Computed values

When ordered GaP0.5Sb0.5 in R3m is calculated with revPBE0+SOC, the atomic volume is 24.8 Å³/atom.

When O10P2SrV2 in Fdd2 is calculated with HSE06, the calculated band gap Eg is 3.23 eV.

When CoS (cobaltous sulfide) in P4/nmm is calculated with r2SCAN+rVV10, the maximum spin moment within an atomic sphere is 0.53 μ_B.

We ran r2SCAN on LaO3Pt in Pbcm (calculated at 600 K) and found that its a-axis lattice thermal conductivity is 1.8 W m-1 K-1, its lattice thermal conductivity κl in the b direction is 2.1 W m-1 K-1 and its lattice thermal conductivity κl in the c direction is 3.6 W m-1 K-1.

When RhPd2PtGe2 in Pmc21 is calculated with r2SCAN, the EFG tensor eigenvalue Vzz for Rh is 1.10 ×10²¹ V/m².

We ran r2SCAN shifted to the HSE06 gap on AmCsO8S2 in P-3 and found that its direct absorption edge (α = 1 μm⁻¹) is 5.33 eV, its calculated energy difference ΔE (absorption onset minus band gap) is 1.82 eV, its direct absorption edge (α = 10 μm⁻¹) is 5.42 eV, its linear absorption coefficient (direct transitions, 589 nm) is 0.00 per μm and its theoretical maximum power conversion efficiency of a 0.5 μm thick solar cell from direct absorption is 0.1 %.

We ran r2SCAN + SOC on hole transport in triclinic ruthenium tetraphosphide (remark: The undoped crystal's own electrons and holes change the coefficient by 10 μV/K or more up to 10¹⁸ per cm³ at 900 K, and the second set's often at heavier doping and lower temperature too. Those values hang on the gap, and on giving electrons and holes the same relaxation time. r2SCAN usually makes a gap too narrow. HSE06 gives these bands a gap of 1.92 eV) and found that its maximum power factor divided by relaxation time at 300 K is 21 ×10¹⁰ W/(m K² s), its maximum power factor divided by relaxation time at 600 K is 40 ×10¹⁰ W/(m K² s) and its maximum power factor divided by relaxation time at 900 K is 49 ×10¹⁰ W/(m K² s).

When ScZr4Zn in C2/c is calculated with r2SCAN, the ρλ figure of merit along the worst transport axis is 24.2 ×10⁻¹⁶ Ω m².

We ran r2SCAN on Co3Hf2Sc in P-3m1 and found that its Sc 3d PDOS at EF (states/eV/Sc atom) is 0.29, its Hf 5d PDOS at EF (states/eV/Hf atom) is 0.46 and its Co 3d PDOS at EF (states/eV/Co atom) is 0.17.

When AgCa2In in Fm-3m is calculated with PBEsol, the formation enthalpy is -0.38 eV atom⁻¹.

When Ba3GaO in Pm-3m is calculated with HSE06, the lowest q = 0 optical phonon frequency ν_opt (minus sign if imaginary) is 31.48 1/cm.

When K2UF6 in P-62m (at 300 K) is calculated with r2SCAN+U, the phonon thermal conductivity (κph) is 2.1 W m-1 K-1, the kL (no isotope scattering) is 2.1 W m-1 K-1, the lattice thermal conductivity including grain-boundary scattering (100 nm grains) is 1.8 W m-1 K-1, the phonon thermal diffusivity is 0.87 mm²/s, the volumetric heat capacity at constant volume is 2.42 MJ/(m³ K) and the heat-capacity-weighted relative anharmonic linewidth (% of phonon frequency) is 4.8.

When GaO6PaSn in P-31c is calculated with r2SCAN, the effective mass of holes in the a–b plane is 1.8 mₑ and the hole mass parallel to the c-axis is 1.6 mₑ.

We ran r2SCAN with HSE06 band edges on interstitial O in BaMg(CO3)2 in R-3c (in the growth that favours it most) (remark: further charges may be stable) and found that its defect formation energy at mid-gap is 1.77 eV.

We ran r2SCAN shifted to the HSE06 gap on La3Ga4AmO12 in Pm and found that its refractive index n (λ → ∞) is 1.98, its ε_inf is 3.92, its 589 nm refractive index is 2.01, its Δn(λ → ∞) is 0.022, its Δn at 589 nm is 0.027 and its Abbe no. is 50.

We ran r2SCAN on FrTaB2O6 in Pmn21 and found that its electron effective mass along b is 0.54 mₑ, its conduction-band effective mass along c is 0.91 mₑ and its me* along a is 1.3 mₑ.